{"compound": "Fe6AlAsN2", "space_group": "I-42m", "method": "DFT-PBE", "remark": "another spin order may be lower", "magnetic moment [μB/formula unit]": 4.47}
{"compound": "Ba2Bi2CuZnF14", "space_group": "C2/c", "method": "DFT-r2SCAN", "net moment [μB per formula unit]": 1.0}
{"compound": "Na3PuBr7", "space_group": "Cm", "method": "r²SCAN+rVV10", "net moment [μB/formula unit]": 4.00}
{"compound": "Cu2Ni2VW3O16", "space_group": "P1", "method": "DFT-r2SCAN", "remark": "the magnetic order is undecided", "net magnetic moment per formula unit [μB]": 0.91}
{"compound": "Cu2Zn3S4", "space_group": "Cmm2", "method": "r²SCAN+rVV10", "total spin moment [μB per formula unit]": 0.00}
{"compound": "BiCrTeO6", "space_group": "P-31c", "method": "DFT-r2SCAN", "total spin moment [μB/formula unit]": 0.00}
{"compound": "Ti2NbO6", "space_group": "P42/mnm", "method": "DFT-r2SCAN", "total spin moment [μB/formula unit]": 1.00}
{"compound": "IrCo2Ga", "space_group": "F-43m", "method": "r²SCAN+rVV10", "net moment [μB per formula unit]": 3.79}
{"compound": "Na2Cu3O4", "space_group": "Pnma", "method": "DFT-r2SCAN", "remark": "the magnetic order is undecided", "magnetic moment [μB per formula unit]": 1.04}
{"compound": "Re2S3Te", "space_group": "P3m1", "method": "PBE+D3(BJ)", "total spin moment [μB/formula unit]": 0.45}
{"compound": "Eu2YNi9Ga6", "space_group": "P6/mmm", "method": "PBE+U", "remark": "another spin order may be lower", "net moment per formula unit [μB]": 14.06}
{"compound": "CaV3O8", "space_group": "C2/m", "method": "vdW-DF2", "magnetic moment [μB per formula unit]": 1.00}
{"compound": "O3-NaVO2", "method": "DFT-PBEsol", "remark": "not the ground state", "magnetic moment [μB/formula unit]": 2.00}
{"compound": "L12 Ni3Mn", "space_group": "Pm-3m", "method": "optPBE-vdW", "net moment per formula unit [μB]": 4.51}
{"compound": "Sr4CoAg3", "space_group": "R-3m", "method": "optB86b-vdW", "remark": "not the ground state", "net magnetic moment per formula unit [μB]": 0.68}
{"compound": "Ag3Rh3Co6Al4", "space_group": "Cm", "method": "DFT-PBEsol", "remark": "another spin order may be lower", "magnetic moment per formula unit [μB]": 9.33}
{"compound": "Cu3Ga5P2Se6", "space_group": "I-43m", "method": "r²SCAN+rVV10", "net magnetic moment [μB/formula unit]": 0.00}
{"compound": "AgInS2", "space_group": "R-3m", "method": "DFT-r2SCAN", "magnetic moment per formula unit [μB]": 0.00}
{"compound": "Mn2Pt3Al", "space_group": "P4mm", "method": "WC", "remark": "another spin order may be lower", "net magnetic moment per formula unit [μB]": 7.22}
{"compound": "Er3Co2Ge4", "space_group": "C2/m", "method": "DFT-r2SCAN", "remark": "4f moments left out", "total magnetic moment [μB/formula unit]": 0.00}
{"compound": "AuCu3-type YIn3", "space_group": "Pm-3m", "method": "DFT-r2SCAN", "magnetic moment per formula unit [μB]": 0.00}
{"compound": "Cs2K8U5O20", "space_group": "C2/m", "method": "r²SCAN+rVV10", "net moment [μB per formula unit]": 0.00}
{"compound": "Ta4Nb2Hg3C3", "space_group": "P-3m1", "method": "DFT-r2SCAN", "magnetic moment [μB per formula unit]": 0.00}
{"compound": "BaAu", "space_group": "I41/amd", "method": "DFT-PBE", "total magnetic moment [μB per formula unit]": 0.00}